DFT results

Crystal & Symmetry & Case & Method & Remark & Result \\
\hline
intermetallic V4Al41 & F-43m & - & r2SCAN & - & real relative permittivity (n² − k²) at 633 nm -11; imaginary relative permittivity (2nk) at 633 nm 45 \\
L12 Mn3Sb & Pm-3m & - & r2SCAN & metallic, and in good metals electrons carry most of the heat & κe at room temperature (Wiedemann–Franz, PBEsol) 22 W m⁻¹ K⁻¹; B/G ratio 1.64; P-wave velocity VP 4.18 km/s; transverse sound velocity 2.42 km/s; vm 2.69 km/s; Debye temperature TD 316 K; κ_min 0.78 W m⁻¹ K⁻¹ \\
RbTiO(PO4) & Pna21 & O vacancy, site 4a at 0.22 0.55 0.68 & r²SCAN with HSE06 band edges & further charges may be stable & PL FWHM (300 K, hole capture, initial charge +1) 0.58 eV \\
Fr2KHoCl6 (francium potassium holmium chloride) & Fm-3m & - & r²SCAN+rVV10 & - & valence-band separation Ev1 − Ev2 0.00 eV \\
Cs5Re2N6 (cesium rhenium nitride) & C2/c & - & r²SCAN+rVV10 & - & electric field gradient Vzz at Re 21.8 ×10²¹ V/m²; Re quadrupolar asymmetry parameter ηQ 0.54; Re quadrupolar coupling constant CQ (absolute value) 1022 MHz; highest NQR transition frequency for Re 292 MHz \\
Fe2Se3 (iron selenide) & C2/m & - & r²SCAN + spin-orbit coupling & - & magnetocrystalline anisotropy K 0.68 MJ/m³; E_MAE 0.21 meV per magnetic atom \\
LiScO2 (lithium scandium oxide) & I-42d & - & r²SCAN+D3(BJ) & - & hole conductivity effective mass (directional harmonic mean) 3.008 m_0 \\
SrGaN (strontium gallium nitride) & P2_1/m & spin-restricted & r2SCAN & - & formation energy per atom -0.72 eV/atom \\
MnFe2PtN & P4/mmm & - & r2SCAN & - & computed band-gap energy 0.00 eV \\
Co2Au2GaSb & P-6m2 & - & LDA & - & computed band-gap energy 0.00 eV \\
LaScC2 & P1 & no spin & r²SCAN+rVV10 & - & formation energy per atom -0.30 eV/atom \\
Mn3WO6 (manganese tungsten oxide) & R-3 & - & r²SCAN+U shifted to the HSE06 gap & - & photon energy at which the direct absorption coefficient reaches 1 μm⁻¹ 2.91 eV; computed optical absorption onset relative to Eg 0.20 eV; photon energy at which the direct absorption coefficient reaches 10 μm⁻¹ 3.12 eV; direct absorption coefficient at 589 nm 0.00 per μm; ideal PCE at 0.5 μm absorber thickness (direct transitions only) 5.3 % \\
In3GaSe4 & P3m1 & -2.4% uniaxial strain along [11-20] & rev-vdW-DF2 & - & mean atomic volume 28.3 A^3/atom \\
Rb2NaP (rubidium sodium phosphide) & P6_3/mmc & - & PBEsol & doubtful & hole conductivity effective mass (directional harmonic mean) 1.049 m_0 \\
IrNb4S8 & P63/mmc & - & r2SCAN & - & formation energy per atom -1.18 eV/atom \\
Bi2TeO6 & Cmce & O 1s photoelectron line & HSE06 & - & binding energy below the valence band edge 527.06 eV \\